At the r2SCAN+rVV10 and r2SCAN level, Sr4SbAsO [I4mm] shows an average energy of the polar longitudinal-optic modes of 25 meV.